DFT results

1. Ir(100) grown on hexagonal Si3N4(10-10): r²SCAN+rVV10 (remark: this method failed a lab check: work of separation) work of separation 3.12 J/m²
2. monoclinic Y2TaMoCSi2 (Cm, No. 8), with the lattice vectors of Y2CrMoCSi2: DFT-HSE06 theoretical band gap 0.00 eV
3. tetragonal BaAu2F12 (P-4m2, No. 115): r²SCAN+rVV10 (remark: without LO-TO splitting) highest zone-center phonon 648 cm⁻¹
4. PdPt (Pmmn): DFT-r2SCAN colour CIELAB (L*) 88, colour CIELAB (a*) 1, colour CIELAB (b*) 4, colour CIELAB (C*) 4
5. orthorhombic Zr3RhCu2 (Cmmm, No. 65): DFT-r2SCAN permittivity at 633 nm (ε1) -8.8, permittivity at 633 nm (ε2) 15
6. monoclinic BiSbTe3 (P21/m, No. 11), (10-2)-oriented surface, terminated by Te over BiTe, Sb and Te, from the bulk band edges: r²SCAN+rVV10 surface ionization energy 5.17 eV
7. rhombohedral Ge5S2Se2Te (R3m, No. 160): DFT-PBEsol (remark: doubtful: it relaxed to a cell whose proportions differ from the given one's by over 8%) electron effective mass 0.13 electron masses
8. La2CuAu3Zn4 (P-4m2): DFT-r2SCAN unscreened plasma energy of free electrons 4.54 eV, least unscreened plasma energy over polarisations 3.58 eV, lowest plasmon 11.45 eV, plasmonic quality −ε1/ε2 at 633 nm 0.84, sunlight absorbed by an opaque piece 30 %, daylight through a 10 nm film 35 %
9. cubic ZnSe (Fm-3m, No. 225): r²SCAN + spin-orbit coupling (remark: The undoped crystal's own electrons and holes change the coefficient by 10 μV/K or more up to 10²¹ per cm³ at 300 K, up to 10²¹ at 600 K and up to 10²¹ at 900 K, and the second set's often at heavier doping and lower temperature too. Those values hang on the overlap, and on giving electrons and holes the same relaxation time. r2SCAN can close a real gap. HSE06 gives these bands no gap) undoped Seebeck coefficient with scattering by density of states (300 K) -118 μV/K, undoped Seebeck coefficient with scattering by density of states (600 K) -100 μV/K, undoped Seebeck coefficient with scattering by density of states (900 K) -82 μV/K
10. monoclinic Be2(PO4)(OH)·2H2O (P21/c, No. 14): r²SCAN+rVV10 formation energy -1.96 eV per atom
11. monoclinic Sc2Ta4In3C3 (C2/c, No. 15): DFT-r2SCAN mean Bader charge (Sc) 1.56 e, mean Bader charge (Ta) 1.31 e, mean Bader charge (In) -0.72 e, mean Bader charge (C) -2.07 e
12. tetragonal Ba2YFe3O8 (P4/mmm, No. 123), at 300 kelvin: r²SCAN+U frequency below which heat is carried (50%) 69 cm-1, frequency below which heat is carried (90%) 313 cm-1
13. orthorhombic Tc11Ge (Pmm2, No. 25), non-spin-polarized: DFT-r2SCAN density 11.23 g/cm³, cohesive energy 6.10 eV/atom, states at Fermi level 0.729 per eV per atom
14. tetragonal Ba3Y2F12 (P4/mbm, No. 127): DFT-r2SCAN bulk over shear modulus 2.66, longitudinal sound speed 4.24 km/s, transverse sound speed 2.12 km/s, mean sound speed 2.38 km/s, Debye temperature 283 K, minimum lattice thermal conductivity 0.75 W/(m K)
15. orthorhombic Pb3CdS4 (Pmm2, No. 25): MS0 (remark: doubtful) electron effective mass 0.35 electron masses
16. orthorhombic Pd2Pt5Sn (Pbam, No. 55): DFT-r2SCAN interband ε2 (3 eV) 12, interband ε2 (5 eV) 5.7